Calculated properties

With B3LYP, we obtain for MgHgO2 (space group R-3m) a magnetic moment of 0.00 μB/formula unit.
Calculations on TaI₅ (space group Pnma) with rev-vdW-DF2 yield a total magnetic moment of 0.00 μB per formula unit.
With DFT-PBE, we obtain for FeRhC (space group Pnma) (remark: another spin order may be lower) a total magnetic moment of 1.32 μB per formula unit.
With DFT-r2SCAN, we obtain for Na₃YNp₂S₆ (space group C2/m) a total magnetic moment of 8.00 μB/formula unit.
With DFT-PBE, we obtain for LiMg₇Sn₄ (space group P-43m) a net magnetic moment of 0.00 μB/formula unit.
Calculations on B2 TiAu (space group Pm-3m) with DFT-PBE (remark: another spin order may be lower) yield a total magnetic moment of 0.97 μB/formula unit.
With r2SCAN+U, we obtain for V₂SiO₄ (space group Pnma) (remark: the magnetic order is undecided) a magnetic moment per formula unit of 0.00 μB.
Calculations on CsMoO₃ (space group P2₁/m) with DFT-HSE06 (remark: another spin order may be lower) yield a total magnetic moment per formula unit of 1.0 μB.
With DFT-r2SCAN, we obtain for Sr₄CuFe₃O₁₂ (space group Im-3m) a total spin moment per formula unit of 9.39 μB.
With DFT-r2SCAN, we obtain for Ta₁₈MoGe₁₁ (space group C2) a total spin moment of 0.00 μB per formula unit.
Calculations on Pb₂TiReO₆ (space group C2/m) with DFT-r2SCAN yield a total spin moment of 0.00 μB/formula unit.
With r2SCAN+U, we obtain for Sr2V3O9 (space group Cc) a total magnetic moment of 0.00 μB per formula unit.
With r2SCAN+U, we obtain for CoMnCrO4 (space group Imma) a net magnetisation per formula unit of 0.00 Bohr magnetons.
With DFT-PBEsol, we obtain for Rb2Li3InS4 (space group P4222) a total spin moment of 0.00 μB/formula unit.
With DFT-r2SCAN, we obtain for Ti₃InC₂ (space group P6₃/mmc) a net magnetisation per formula unit of 0.00 Bohr magnetons.
With DFT-PBE, we obtain for K₃BeAlS₄ (space group C2) a net magnetic moment of 0.00 μB/formula unit.
With r2SCANh, we obtain for Ag₂Ga₂Se₃S (space group C2) a net magnetisation per formula unit of 0.00 Bohr magnetons.
With DFT-HSE06, we obtain for Ti3VW2Rh3Ga3 (space group Imm2) (remark: not the ground state) a total spin moment per formula unit of 6.77 μB.
Calculations on Y₂Re₃Ru (space group P6₃/mmc) with DFT-r2SCAN yield a total magnetic moment of 0.00 μB per formula unit.
Calculations on CaNd₂Pt₂ (space group R-3) with DFT-r2SCAN (remark: 4f moments left out) yield a net magnetisation per formula unit of 0.00 Bohr magnetons.
Calculations on ScGaHfO₅ (space group P-1) with r2SCAN+rVV10 yield a magnetic moment of 0.00 μB/formula unit.
With r2SCAN+rVV10, we obtain for Cs₂NpI₄Cl₂ (space group C2/m) a magnetic moment of 0.00 μB/formula unit.
Calculations on pyrochlore Y₂Mn₂O₇ with DFT-r2SCAN yield a net magnetisation per formula unit of 6.00 Bohr magnetons.
With DFT-PBEsol, we obtain for Sr₂FeSeO₆ (space group Fm-3m) (remark: another spin order may be lower) a magnetic moment per formula unit of 4.08 μB.
Calculations on FeMnPtPd2Ni3 (space group Pm) with DFT-HSE06 (remark: doubtful: the cell isn't fully relaxed; another spin order may be lower) yield a total spin moment of 11.32 μB/formula unit.
Calculations on C15 YFe2 (space group Fd-3m) with r2SCAN+D3 yield a magnetic moment of 3.68 μB/formula unit.
Calculations on ZrCrFe (space group Amm2) with DFT-PBE yield a total magnetic moment of 1.03 μB/formula unit.
With rev-vdW-DF2, we obtain for MnFeSe₂ (space group P-4m2) (remark: other calculations of this phase find no net moment) a net magnetic moment of 2.97 μB per formula unit.
With BEEF-vdW, we obtain for YCo₃B₂ (space group P6/mmm) a total spin moment of 0.00 μB per formula unit.
Calculations on ZrCo2Ga3 (space group Cmcm) with DFT-r2SCAN yield a net moment per formula unit of 0.00 μB.
With DFT (LDA), we obtain for MnAs (space group Pnma) a total magnetic moment of 1.53 μB/formula unit.
With DFT-PBEsol, we obtain for Lu₂YS₄ (space group Cmmm) a total spin moment per formula unit of 0.00 μB.